Calculated properties

* TiK2I4Cl2 [C2/m, no. 12]: r2SCAN+rVV10 electron m* (∥ b) 1.2 m_0, electron effective mass along c 1.6 m_0
* Ru7Mo [P-6m2, no. 187]: DFT (r2SCAN) maximum ρλ over the transport axes 8.48 ×10⁻¹⁶ Ω m²
* C2H2BClF3N [P-1, no. 2]: r2SCAN+rVV10 energy above the convex hull 206 meV/atom, cohesive energy Ec 4.77 eV atom⁻¹, mass density 2.01 g cm⁻³
* TiZrTe2 [P-6m2, no. 187]: r2SCAN+rVV10 G-modulus 62 GPa, Young's modulus of elasticity 153 GPa
* Cu2AlBSe4 [I-4], (100) surface, 5.4 Å film: DFT-PBEsol (remark: doubtful: the cells may differ in a second way, such as a distortion that only some of them made, so their differences needn't come from the stated change) valence band maximum below the vacuum level 5.57 eV
* NaCu2AsSe4 [I-42m]: DFT (r2SCAN) DOS-weighted average of E − E_VBM over occupied Se 4p states -3.24 eV
* V2AsN [P63/mmc, no. 194]: DFT (r2SCAN) ħω_p (intraband, unscreened) 2.64 eV, minimum principal-axis bare plasma energy ħω_p,min 2.58 eV, energy of the lowest plasmon mode 18.87 eV, αs (opaque sample) 42 %, T_lum (film thickness 10 nm) 19 %, hyperbolic spectral bandwidth Δ(ħω) 0.00 eV
* MnCrGeO6 [P42nm]: r2SCAN+U shifted to the HSE06 gap ordinary index no at 589 nm (E ⊥ c) 2.90, nc(589 nm) 3.02
* K2Cu(C2H3O2N3)2·4H2O [P21/c]: DFT (r2SCAN) mass density 1.99 g cm⁻³, formation energy ΔEcp relative to the most competing phases 48 meV/atom, cohesive energy Ec 4.25 eV atom⁻¹
* CuAgBa2Se2F2 [P-4m2, no. 115]: DFT (r2SCAN) frequency of the most intense IR-active phonon 203 cm^-1, IIR of the strongest band 570 km/mol, total infrared intensity 1832 km/mol, highest polar LO phonon frequency 344 cm^-1
* In3CuY [Fmm2, no. 42]: hybrid DFT (HSE06) computed band gap 0.00 eV
* Zn2Si2As3P [C2, no. 5]: DFT (r2SCAN) electronic contribution to the dielectric constant 10.6, ε_ion 1.67, real part of the refractive index 3.25, linear birefringence 0.031, reflectance R (hν < Eg) 0.281, electronic polarizability αe 30.2 Å³ per formula unit